Formula; Space group; System; Method; Remark; Result
KAgInF6; C2; -; DFT (r2SCAN); -; "N_v at 300 K 5.8e+20 cm^-3; valence-band separation E_v1 − E_v2 within the VBM spin channel 1.04 eV; energy distance to the opposite-spin VBM 0.31 eV"
BaNbF7; P21/m; calculated at 300 K; DFT (r2SCAN); -; "median phonon MFP for thermal transport 1.7 nm; median speed of heat-carrying phonons 1.8 km s⁻¹; median relaxation time of heat-carrying phonons 1.1 ps"
AlCl4; P-1; -; r²SCAN+rVV10; -; formation energy per atom -1.47 eV per atom
Ru2Cu; I4/mmm; on the lattice of Ru2Pt; DFT (PBEsol); -; "phonon resistivity ρ_ph perpendicular to c at T = 300 K 8.270 micro-ohm cm; c-axis ρ_e-ph at 300 K 14.18 micro-ohm cm; electronic mean free path ℓ at 300 K 6.919 nm"
amorphous Ge15As11Se55S19; -; -; r²SCAN+rVV10; a learned potential made the glass; "specific heat capacity in the harmonic approximation at 500 K 0.353 J/g·K; specific heat capacity in the harmonic approximation at 600 K 0.356 J/g·K"
ScHfNbO6; P-31c; -; SevenNet-0 (machine-learned potential); -; V/N 12.4 Å³/atom
BaWC2; P1; -; r²SCAN+rVV10; -; "D_calc 7.20 g/cm3; energy relative to competing phases 208 meV atom⁻¹; E_coh 6.47 eV per atom; N(E_F) 0.26 per eV per atom"
Sc2SeO6; P321; -; DFT (r2SCAN); -; "E_above_hull 31 meV atom⁻¹; E_coh 5.51 eV per atom; D_calc 4.42 g/cm3"
CsNaCeCl6; P-31c; -; r²SCAN+rVV10; -; "electric field gradient V_zz at Cs -2.99 ×10²¹ V/m²; EFG asymmetry (Cs) 0.00; magnitude of e²qQ/h at the Cs site 0.248 MHz; highest zero-field quadrupole resonance frequency of the Cs nuclei 0.053 MHz; electric field gradient V_zz at Na 0.052 ×10²¹ V/m²; EFG asymmetry (Na) 0.00"
β-ZrI2; -; -; r²SCAN+SOC; The undoped crystal's own electrons and holes change the coefficient by 10 μV/K or more up to 10¹⁸ per cm³ at 300 K, up to 10²⁰ at 600 K and up to 10²⁰ at 900 K, and the second set's often at heavier doping and lower temperature too. Those values, of which some even have their sign reversed, hang on the gap, and on giving electrons and holes the same relaxation time. r2SCAN usually makes a gap too narrow. HSE06 gives these bands a gap of 0.65 eV; "intrinsic Seebeck coefficient at 300 K -2 μV/K; intrinsic Seebeck coefficient at 600 K -23 μV/K; intrinsic Seebeck coefficient at 900 K -35 μV/K"
Ni2In in contact with β-Ga2O3(001); -; -; r²SCAN with HSE06 band edges; this method failed its lab check; "n-type SBH 1.24 eV; p-type SBH 2.94 eV"
ScAl2Sn; I4/mmm; -; DFT (r2SCAN); -; "reflectance at a wavelength of 450 nm 65 %; reflectance at a wavelength of 550 nm 68 %; reflectance at a wavelength of 633 nm 62 %; reflectance at a wavelength of 650 nm 62 %"
ZrGeCl6; C2/m; -; r²SCAN+rVV10; -; formation energy per atom -1.68 eV per atom
Zr3Pt4; R-3; (10-11) face, outermost layer Zr, subsurface Pt and Pt; DFT (r2SCAN); -; vacuum work function 4.05 eV
In0.3125Al0.0625Ga0.625P/Ga0.375Al0.625As heterojunction on a (001) GaAs substrate; -; -; HSE06+SOC; -; "CBO (Ga0.375Al0.625As − In0.3125Al0.0625Ga0.625P) 0.053 eV; VBO (In0.3125Al0.0625Ga0.625P − Ga0.375Al0.625As) -0.119 eV; calculated band gap of In0.3125Al0.0625Ga0.625P 2.021 eV; calculated band gap of Ga0.375Al0.625As 1.955 eV"
Cd3Hg2ZnTe6; Pm; point defect Cd_Te (q = 0) (site 1 of 6), 24-atom supercell, elemental reference states; optB88-vdW; doubtful: it includes the strain energy of another functional's geometry; ΔE_f 2.28 eV
LaZnGa2Ge; I4mm; -; MS1; -; calculated band gap E_g 0.00 eV
La3Au9Sn2; Immm; -; DFT (r2SCAN); -; "400–700 nm absorption cross section per volume of a sphere in water in the small-particle limit 23 μm²/μm³; 700–1350 nm absorption cross section per volume of a sphere in water in the small-particle limit 4.3 μm²/μm³"
Ca2Pd2In3; C2/m; -; DFT (r2SCAN); -; "bare Drude plasma energy 4.12 eV; minimum unscreened plasma energy over polarizations 3.49 eV; lowest plasmon energy 11.00 eV; −ε_1/ε_2 at 633 nm 0.46; solar absorptance of an opaque sample 36 %; luminous transmittance T_lum for a 10 nm thin film 32 %"
ZnRhSnS4; Imma; -; DFT (r2SCAN); -; "per-atom electron population of the occupied Sn(5p) states 1.9; per-atom electron population of the occupied S(3p) states 4.7; occupied S 3p band centre relative to E_F -4.68 eV"
ScCo3; P63/mmc; -; DFT (r2SCAN); -; magnetic moment 1.05 Bohr magnetons per atom
Y2IrGa3; Cm; -; DFT (r2SCAN); -; 46 component of the elastic stiffness tensor in Voigt notation 13.5 GPa
Nb6PtC4; Cmcm; -; DFT (r2SCAN); -; formation energy per atom -0.67 eV per atom
Mo2ReSi; P42/mmc; (1 1 0) face; RPBE; -; adsorption energy of intact N2 (RPBE) -0.33 eV